B₂CFe₂Sc (space group I4/mmm, tetragonal)
functional: r2SCAN meta-GGA
magnetization M: 0.00 Bohr magnetons per atom

CuO₄W (space group P2₁/c, monoclinic)
functional: r2SCAN meta-GGA
elastic stiffness constant C46: -58.5 GPa

(110)-oriented CoHfRuZr surface (space group F4̄3m, cubic), film thickness 9.0 Å
functional: PBEsol+DMFT
largest long-lived d-shell local moment in the paramagnetic state: 0.425 μ_B
largest instantaneous d-shell moment m_inst: 1.514 μ_B
effective mass enhancement: 1.370

barytocalcite BaC₂CaO₆
functional: an estimate of Ce³⁺'s light (r2SCAN+U ΔSCF and a learned potential's force constants, scaled to measurement)
estimated Ce³⁺ 5d→4f emission energy: 3.35 eV

MoS₈SrW₅ (space group P1, triclinic), P = 15 GPa
functional: GGA-PBEsol
DOS within ~0.4 eV of E_F: 0.397 states/eV per atom

Ag₂AuBa₅O (space group Cmc2₁, orthorhombic)
functional: r2SCAN meta-GGA
plasma frequency: 1.68 eV
RMS Fermi velocity: 2.53 ×10⁵ m/s
λ × ρ_0: 47.3 ×10⁻¹⁶ Ω m²
ω_p,min: 1.32 eV
highest plasma frequency ω_p in any direction: 1.92 eV
best-axis ρλ: 39.8 ×10⁻¹⁶ Ω m²

YScIrO6 (space group P-31c)
functional: r2SCAN meta-GGA
number of 4d electrons per yttrium atom in filled states: 1.1
band center ε_4d − E_VBM of occupied Y states: -3.40 eV
number of 3d electrons per scandium atom in filled states: 1.2
band center ε_3d − E_VBM of occupied Sc states: -3.32 eV
number of 5d electrons per iridium atom in filled states: 6.0
band center ε_5d − E_VBM of occupied Ir states: -5.11 eV

CuGd₃In₂Mg₃ (space group P6̄2m, hexagonal)
functional: r2SCAN meta-GGA
product of resistivity and electron mean free path along the least favourable axis: 59.6 ×10⁻¹⁶ Ω m²

I4/mmm Hf3Te2(001) on R-3m LaCuO2(01-12)
functional: r2SCAN+rVV10
remark: this method failed a lab check: work of separation
ideal work of separation (W_sep): 0.422 J m-2

C₆H₁₈B₁₀O₂ (space group P1̄, triclinic)
functional: r2SCAN+rVV10
elastic stiffness constant C24: -2.3 GPa
elastic stiffness constant C25: -0.4 GPa
elastic stiffness constant C26: -2.5 GPa
elastic stiffness constant C34: -1.1 GPa
elastic stiffness constant C35: -0.8 GPa
elastic stiffness constant C36: 1.0 GPa

L12 Ni3Ge (space group Pm-3m), Mo substituting for Ge, 25% Mo
functional: r2SCAN meta-GGA
DOS within ~0.4 eV of E_F: 0.677 states/eV per atom

Ba₂Ni₃O₈ (space group C2/m, monoclinic), electrons as charge carriers
functional: r2SCAN+U + SOC
remark: The undoped crystal's own electrons and holes change the coefficient by 10 μV/K or more up to 10¹⁸ per cm³ at 600 K and up to 10¹⁹ at 900 K, and the second set's often at heavier doping and lower temperature too. Those values hang on the gap, and on giving electrons and holes the same relaxation time. HSE06 gives these bands a gap of 2.23 eV
thermoelectric power at 900 K and a carrier density of 1e+18 cm⁻³: -99 uV/K
thermoelectric power at 900 K and a carrier density of 1e+19 cm⁻³: -454 uV/K
thermoelectric power at 900 K and a carrier density of 1e+20 cm⁻³: -451 uV/K
thermoelectric power at 900 K and a carrier density of 1e+21 cm⁻³: -258 uV/K

NdNbO4 (space group I41/a)
functional: PBE0
magnetization M: 0.50 Bohr magnetons per atom

IrPt2Sb6 (space group P-31m)
functional: r2SCAN meta-GGA
lightness in the CIE L*a*b* color space: 81
CIELAB red-green coordinate a*: 0.00
CIELAB b*: -3
C*_ab: 3

B2AsSb (space group R3m), on the lattice of B2PSb
functional: MACE-MPA-0 (machine-learned potential)
lowest optical phonon frequency at Γ (imaginary shown as negative): 69.84 cm^-1

tetragonal BiOCl (space group P4/nmm), V on Bi's site
functional: r2SCAN+rVV10 with HSE06 band edges
no. of unpaired electrons for defect charge +2: 0.00
no. of unpaired electrons for defect charge +1: 1
no. of unpaired electrons for defect charge 0: 2
no. of unpaired electrons for defect charge -1: 3